PBE+D3(BJ) predicts that SnCuO₂ in P4mm, tetragonal has a conventional cell volume (4 atoms) of 60.20 Å³.

r²SCAN predicts that Ta3Se4 in P63/m has a conventional cell volume (Z = 2) of 304.2 Å³.

r²SCAN predicts that BaCaGe₄O₁₀ in P1, triclinic has a conventional cell volume (16 atoms) of 193.0 Å³.

PET-OMAD-S (machine-learned potential) predicts that AuPd₂Sn₂Sb in R3̄m, rhombohedral has a conventional cell volume (hexagonal axes, 18 atoms) of 383.3 Å³.

r²SCAN gives TiTaB₄ in I4̄m2, tetragonal a conventional cell volume (Z = 2) of 105.4 Å³ and a volume per atom of 8.780 Å³.

GGA-PBEsol predicts that Ta6Nb2O13F11 in C2/m has a conventional cell volume of 985.6 Å³ and a number of atoms in the cell of 64.

GGA-PBEsol predicts that copper (Cu) in Fm3̄m, cubic has a conventional cell volume (4 atoms) of 45.29 Å³ and a volume per atom of 11.32 Å³.

HSE12s gives Nb8MoW in P-1 a conventional cell volume of 173.2 Å³ and a number of atoms in the cell of 10.

r²SCAN gives Ca2Al2SiO7 in P212121 a conventional cell volume (Z = 4) of 594.7 Å³.

MACE-MPA-0 (machine-learned potential) gives Hf₂IrAg in P4/mmm, tetragonal a conventional cell volume of 74.03 Å³ and a number of atoms in the cell of 4.

r²SCAN predicts that Pb₂SSe in P4/nmm, tetragonal has a conventional cell volume of 224.8 Å³ and a number of atoms in the cell of 8.

GGA-PBEsol gives Ba2InO3F in P4/nmm a conventional cell volume (Z = 2) of 238.6 Å³.

r²SCAN+rVV10 predicts that La₂TeI₂ in R3̄m, rhombohedral has a conventional cell volume (hexagonal axes) of 575.2 Å³ and a number of formula units Z of 3.

r²SCAN predicts that NiGaAs in P4/nmm has a conventional cell volume (6 atoms) of 90.77 Å³ and a volume per atom of 15.13 Å³.

r²SCAN+rVV10 gives Rb2ZnF4 in Pbam a conventional cell volume (Z = 2) of 236.9 Å³ and a volume per atom of 16.92 Å³.

PET-OMAD-S (machine-learned potential) predicts that BaRh3Sn2 in P6/mmm has a conventional cell volume (6 atoms) of 123.6 Å³.

r²SCAN predicts that Pt₂MnAl in P4/mmm, tetragonal has a conventional cell volume of 58.00 Å³, a number of formula units Z of 1 and a volume per atom of 14.50 Å³.

DFT-LDA predicts that InNaO in P4/mmm, tetragonal has a conventional cell volume (3 atoms) of 47.05 Å³ and a volume per atom of 15.68 Å³.

HSE predicts that BaInAlGe₂ in P3m1, trigonal has a conventional cell volume (5 atoms) of 134.0 Å³.

r²SCAN gives Ni₅Pt₂ in Cmmm, orthorhombic a conventional cell volume (28 atoms) of 338.5 Å³.

EAM (force field) gives AuCu in Pm3̄m, cubic a conventional cell volume of 28.99 Å³, a number of atoms in the cell of 2 and a volume per atom of 14.49 Å³.

PBE+U predicts that Cu₂NiInF₇ in Imma, orthorhombic has a conventional cell volume (Z = 4) of 592.7 Å³.

r²SCAN predicts that Hf₃BN in Cmcm, orthorhombic has a conventional cell volume (Z = 4) of 286.2 Å³ and a volume per atom of 14.31 Å³.

r²SCAN+rVV10 predicts that Ca₂SnS₄ in P1̄, triclinic has a conventional cell volume of 325.1 Å³ and a number of atoms in the cell of 14.

SCAN gives Pb₃SnSe₃Te in Amm2, orthorhombic a conventional cell volume (Z = 2) of 477.0 Å³ and a volume per atom of 29.81 Å³.

MACE-MPA-0 (machine-learned potential) predicts that V₂Ti₂CN in Pm, monoclinic has a conventional cell volume (Z = 1) of 70.73 Å³.

GGA-PBEsol gives Tl₄CsH₅ in R3̄m, rhombohedral a conventional cell volume (hexagonal axes, 30 atoms) of 559.4 Å³.

GGA-PBEsol predicts that Au4Cu3Hg in I4/mmm has a conventional cell volume of 245.6 Å³ and a number of atoms in the cell of 16.

HISS predicts that Sc5Co4Ni in P4/mmm has a conventional cell volume of 168.4 Å³, a number of formula units Z of 1 and a volume per atom of 16.84 Å³.

r²SCAN gives YRuIrGa2 in I-4m2 a conventional cell volume (10 atoms) of 178.1 Å³.

r²SCAN+rVV10 gives Sr2PdSb3 in Pmm2 a conventional cell volume of 180.2 Å³ and a number of atoms in the cell of 6.

r²SCAN+rVV10 predicts that BaPbTi₂O₆ in P4/mmm, tetragonal has a conventional cell volume (10 atoms) of 123.6 Å³ and a volume per atom of 12.36 Å³.